r²SCAN+U predicts that CrHPO3·2H2O in P2_12_12_1 has a number of electrons in occupied 2p states per O atom of 5.0 and an occupied O 2p band center relative to the valence band maximum of -5.59 eV.
HSE06 predicts that Sm5Nb2O12 in C2/m (remark: 4f levels left out) has a calculated E_g^dir of 1.81 eV.
r²SCAN predicts that Mn2Pt4Zn3 in C2/m has an electronic density of states N(E_F) with SO coupling of 0.29 per eV per atom and a SOC-corrected cohesive energy of 4.07 eV/atom.
mBEEF gives Hf3S2Se2Te2 in C2 a calculated smallest direct gap of 1.154 eV.
r²SCAN+U gives the (0001) surface plane of SrMn(CO3)2 in R-3 (outermost layer half a plane of Mn, subsurface CO3) a γ_surf of 0.75 J m-2.
r²SCAN + SOC gives ordered Ta0.5Nb0.5ON in C2/m a spin-orbit-induced spin splitting in the valence band of 0.00 meV, a linear-in-k valence-band spin-splitting parameter of 0.00 eV Å, an energy separation of the spin-split conduction bands of 0.00 meV and a spin-splitting coefficient α for conduction electrons of 0.00 eV Å.
r²SCAN+rVV10 with HSE06 band edges predicts that Fm-3m Cs2TeCl6(110) on Fm-3m PbSe(110) has a barrier height for holes going from Cs2TeCl6 to PbSe of -2.15 eV.
r²SCAN predicts that MgCd2Nd in Fm-3m has a DOS within ~0.4 eV of E_F of 1.360 states/eV per atom, a DOS spin polarization near E_F of 67.71 %, a maximum local spin moment of 3.474 μ_B and an E_mix (ref. Mg3Nd and Cd3Nd, both Fm-3m) of -83.57 meV per atom.
r²SCAN predicts that Ti3O4F in C2/m has an average volume per atom of 11.3 Å^3/atom.
r²SCAN predicts that IrCu2 in P-3m1 has an average volume per atom of 12.7 Å^3/atom.
r²SCAN predicts that Sc3CoAl3Ge2 in P-62m has an interband imaginary permittivity ε″ at 3 eV of 19 and an interband imaginary permittivity ε″ at 5 eV of 10.
DD-RSH-CAM predicts that a vacant oxygen site in Y2WO6 in P2_12_12_1 (4a site at (0.08, 0.84, 0.03)) (remark: further charges may be stable) has an E(+2/0) - E_VBM of 4.74 eV and an E_CBM - E(+2/0) of 1.49 eV.
r²SCAN with HSE06 band edges gives Cr on In's site in AuInS in P21/c (in the growth that favours it most) (remark: further charges may be stable) a defect formation enthalpy with the Fermi energy at midgap of 2.18 eV.
r²SCAN gives Ti6TlBi in Pm-3 a ΔE_f of -0.13 eV/atom.
an optimally tuned hybrid with spin-orbit coupling gives Rb2Sn2(NH3) in P2_1/c a calculated energy band gap of 2.13 eV.
the study of a defect (r²SCAN, against HSE06's band edges) predicts that a hydrogen interstitial defect in CuHgBe2InTe5 in C222_1 has a defect formation energy at mid-gap under the most favorable growth conditions of 1.46 eV.